Simulation summary

## ZnBeTe2 (space group Pmn2_1), at a temperature of 600 K
r²SCAN+rVV10 results
frequency below which heat is carried in 100 nm grains (50%): 59 cm-1
frequency below which heat is carried in 100 nm grains (90%): 112 cm-1

## LaY3Sc4O12 (space group Pm), at a temperature of 300 K
r2SCAN results
frequency below which heat is carried in 100 nm grains (50%): 74 cm-1
frequency below which heat is carried in 100 nm grains (90%): 327 cm-1

## Cs3VO(CO3)(O2)2 (space group Cm), at 300 K
r2SCAN results
frequency below which heat is carried in 100 nm grains (50%): 28 cm-1
frequency below which heat is carried in 100 nm grains (90%): 72 cm-1

## Ba2SiO2S2 (space group P21/m), at 300 K
r2SCAN results
frequency below which heat is carried in 100 nm grains (50%): 48 cm-1
frequency below which heat is carried in 100 nm grains (90%): 175 cm-1

## CuAsS2 (space group Pnma), at 300 K
r²SCAN+rVV10 results
frequency below which heat is carried in 100 nm grains (50%): 51 cm-1
frequency below which heat is carried in 100 nm grains (90%): 111 cm-1

## CdGaSbSe (space group R3m), at a temperature of 600 K
r²SCAN+rVV10 results
frequency below which heat is carried in 100 nm grains (50%): 49 cm-1
frequency below which heat is carried in 100 nm grains (90%): 94 cm-1

## HgBeS2 (space group Pna21), at 300 K
r2SCAN results
frequency below which heat is carried in 100 nm grains (50%): 58 cm-1
frequency below which heat is carried in 100 nm grains (90%): 232 cm-1

## GaRhF6 (space group R-3), at a temperature of 600 K
r2SCAN results
frequency below which heat is carried in 100 nm grains (50%): 86 cm-1
frequency below which heat is carried in 100 nm grains (90%): 199 cm-1

## full-Heusler Ru2TiGe, at a temperature of 300 K
r2SCAN results
frequency below which heat is carried in 100 nm grains (50%): 149 cm-1
frequency below which heat is carried in 100 nm grains (90%): 224 cm-1

## Ag2FeGeS4 (space group I-4), at a temperature of 300 K
r2SCAN results
frequency below which heat is carried in 100 nm grains (50%): 34 cm-1
frequency below which heat is carried in 100 nm grains (90%): 124 cm-1

## GdY7O12 (space group I2_12_12_1), at a temperature of 300 K
r2SCAN results
frequency below which heat is carried in 100 nm grains (50%): 72 cm-1
frequency below which heat is carried in 100 nm grains (90%): 178 cm-1

## SrCaMnGaO5 (space group C2), at a temperature of 300 K
r²SCAN+U results
frequency below which heat is carried in 100 nm grains (50%): 72 cm-1
frequency below which heat is carried in 100 nm grains (90%): 312 cm-1

## BaUP2S8 (space group P4_2/mbc), at a temperature of 600 K
r²SCAN+rVV10 results
frequency below which heat is carried in 100 nm grains (50%): 30 cm-1
frequency below which heat is carried in 100 nm grains (90%): 69 cm-1

## Ir2Si (space group Pnma), at a temperature of 600 K
r2SCAN results
frequency below which heat is carried in 100 nm grains (50%): 83 cm-1
frequency below which heat is carried in 100 nm grains (90%): 152 cm-1

## SrGeWO6 (space group P312), at a temperature of 300 K
r2SCAN results
frequency below which heat is carried in 100 nm grains (50%): 64 cm-1
frequency below which heat is carried in 100 nm grains (90%): 161 cm-1

## Y6UO12 (space group R-3), at a temperature of 300 K
r2SCAN results
frequency below which heat is carried in 100 nm grains (50%): 71 cm-1
frequency below which heat is carried in 100 nm grains (90%): 255 cm-1

## CrSnO4 (space group C2/m), at 600 K
r²SCAN+U results
frequency below which heat is carried in 100 nm grains (50%): 135 cm-1
frequency below which heat is carried in 100 nm grains (90%): 332 cm-1

## BaBi6O4(PO4)4 (space group P-1), at a temperature of 300 K
r2SCAN results
frequency below which heat is carried in 100 nm grains (50%): 46 cm-1
frequency below which heat is carried in 100 nm grains (90%): 359 cm-1

## Ba2MnZrSe5 (space group Cmc2_1), at a temperature of 600 K
r²SCAN+rVV10 results
frequency below which heat is carried in 100 nm grains (50%): 37 cm-1
frequency below which heat is carried in 100 nm grains (90%): 98 cm-1

## MgMnInO4 (space group P4122), at 300 K
r²SCAN+U results
frequency below which heat is carried in 100 nm grains (50%): 88 cm-1
frequency below which heat is carried in 100 nm grains (90%): 229 cm-1

## SrMg2(PO4)2 (space group P-3), at a temperature of 300 K
r2SCAN results
frequency below which heat is carried in 100 nm grains (90%): 273 cm-1

## SmBi2O4I (space group P4/mmm), at a temperature of 300 K
r2SCAN results
frequency below which heat is carried in 100 nm grains (50%): 71 cm-1
frequency below which heat is carried in 100 nm grains (90%): 295 cm-1

## CrSeS (space group P6_3mc), at a temperature of 600 K
r²SCAN+rVV10 results
frequency below which heat is carried in 100 nm grains (50%): 82 cm-1
frequency below which heat is carried in 100 nm grains (90%): 138 cm-1

## SrCa5O6 (space group C2/m), at a temperature of 600 K
r2SCAN results
frequency below which heat is carried in 100 nm grains (50%): 103 cm-1
frequency below which heat is carried in 100 nm grains (90%): 254 cm-1